WPt3 (space group Pm-3m) (on the lattice of WNi3) was studied in MACE-MPA-0 (machine-learned potential), where its lowest optical phonon at the zone centre (negative if imaginary) equals 190.6 cm⁻¹.
Within r2SCAN+rVV10, Ag2MnAlSe4 (space group No. 82) is found to have a magnetisation of 0.24 T and a spin polarisation at Fermi level of 100 %.
Within r2SCAN, the (110) surface of Mn2NbAl (space group Fm-3m) (ending in Mn2NbAl over Mn2NbAl) is found to have a surface energy of 1.8 J/m².
Within r2SCAN, LaBePuN3 (space group No. 2) is found to have a sizes of spin moments (with spin-orbit coupling, Pu) of 3.40 μB, a sizes of spin moments (with spin-orbit coupling, N) of 0.07 μB and a net spin moment (with spin-orbit coupling) of 3.84 μB per formula unit.
Na3Tl3VBr8 (space group No. 166) was studied in r2SCAN+U+rVV10 shifted to the HSE06 gap, where its refractive index at 589 nm (across c) equals 1.93 and its refractive index at 589 nm (along c) equals 2.03.
Within r2SCAN, Mg2AgAu3 (space group No. 12) is found to have a unscreened plasma energy of free electrons of 6.21 eV, a least unscreened plasma energy over polarisations of 5.87 eV, a plasmonic quality −ε1/ε2 at 633 nm of 1.2, a sunlight absorbed by an opaque piece of 24 %, a daylight through a 10 nm film of 30 % and a width of hyperbolic range of 0.00 eV.
Mg2NbPd3 (space group No. 123) (-1% equibiaxial strain in (100)) was studied in r2SCAN (remark: without LO-TO splitting), where its highest zone-center phonon equals 301 cm⁻¹.
ordered PtSe0.5S0.5 (space group No. 115) was studied in HSE06 + SOC, where its undoped Seebeck coefficient with scattering by density of states (900 K) equals -500 μV/K.